Computed values

O<sub>8</sub>Sc<sub>4</sub>Ti [C2/m] by MACE-MPA-0 (machine-learned potential) -> conventional cell volume (26 atoms) 328.3 Å³
AuLa<sub>2</sub>O<sub>2</sub> [I4/mmm] by MACE-MPA-0 (machine-learned potential) -> volume of the conventional unit cell (Z = 2) 210.7 Å³
SnSi2 [Imma] by SevenNet-l3i5 (machine-learned potential) -> unit cell volume 299.6 Å³, number of atoms in the cell 12, volume per atom 24.97 Å³
Ir<sub>2</sub>Mo<sub>3</sub>O<sub>12</sub> [Pbcn] by r2SCAN+U -> volume of the conventional unit cell (Z = 4) 1124 Å³
AlBa<sub>4</sub>Ga<sub>4</sub> [P4<sub>2</sub>/n] by r2SCAN meta-GGA -> cell volume V 613.8 Å³, number of formula units Z 2
Cu<sub>4</sub>Ge<sub>2</sub>S<sub>3</sub>Se<sub>5</sub>Zn<sub>2</sub> [P1] by DFT (PBEsol) -> unit cell volume (16 atoms) 321.7 Å³, volume per atom 20.11 Å³
AlGa<sub>3</sub>In<sub>2</sub>P<sub>6</sub> [Cm] by DFT (PBE) -> unit cell volume (Z = 2) 542.4 Å³
CSiZr<sub>2</sub> [Pmmn] by PET-OMat-S (machine-learned potential) -> unit-cell volume (Z = 2) 130.0 Å³, volume per atom 16.25 Å³
Ba2BiInSe5 [Cmc21] by optB88-vdW -> unit cell volume (36 atoms) 1113 Å³, volume per atom 30.91 Å³
AsFeMn [P-62m] by r2SCAN meta-GGA -> volume of the unit cell (Z = 3) 117.9 Å³
AsFTe [P3m1] by rVV10 (remark: doubtful: it relaxed to a cell whose proportions differ from the given one's by over 8%) -> unit-cell volume 64.87 Å³, number of atoms in the cell 3, volume per atom 21.62 Å³
CuF<sub>6</sub>Mn<sub>2</sub> [P2<sub>1</sub>/c] by r2SCAN+U -> unit cell volume (18 atoms) 224.3 Å³
Ag<sub>12</sub>Au<sub>21</sub>PdPt<sub>2</sub> [P-3m1] by r2SCAN meta-GGA -> unit cell volume (36 atoms) 618.5 Å³
L21 MnRh<sub>2</sub>Sn by AM05 -> unit cell volume (16 atoms) 236.5 Å³
UHTe [P-6m2] by r2SCAN meta-GGA -> conventional cell volume (Z = 1) 63.42 Å³
BBe<sub>3</sub>Sc<sub>3</sub>Si<sub>2</sub> [P-62m] by DFT (PBE) -> cell volume 123.3 Å³, number of formula units Z 1